First-principles data

| formula | symmetry | functional | evGW0 direct band gap [eV] |
|---|---|---|---|
| double perovskite Cs2KInF6 | - | evGW0 from r2SCAN | 10.66 |
| spinel ZnGa2O4 | - | evGW0 from r2SCAN | 5.54 |
| cubic KY3F10 | Fm-3m, No. 225 | evGW0 from r2SCAN | 11.71 |
| orthorhombic Cd2ZnS3 | Imm2, No. 44 | evGW0 from r2SCAN | 2.75 |